Calculated properties

1. (010) Sc₂TeSe₂ surface in Immm: r²SCAN+rVV10 surface energy 0.48 J/m²
2. (10-1) double perovskite neodymium magnesium titanate surface: DFT-r2SCAN surface energy 1.48 J/m²
3. (0001) MgVMo₃N₆ surface in P-31m: DFT-r2SCAN surface energy 2.02 J/m²
4. B2S3 in P21/c, (100) surface, ending in B over 2 S and B: r²SCAN+rVV10 surface energy 0.28 J/m²
5. (001) MgHgZn₂S₄ surface in I-4: DFT-r2SCAN surface energy 0.69 J/m²
6. Ti2SnC MAX phase in P63/mmc, (10-10) surface: DFT-r2SCAN surface energy 1.56 J/m²
7. (010) NbCrTe₅ surface in P2₁/m, 9.6 Å thick film: DFT-PBEsol surface energy 0.75 J/m²
8. (001) NiAu surface in P4/nmm, 13.9 Å thick film: r²SCAN+rVV10 (remark: doubtful) surface energy 1.32 J/m²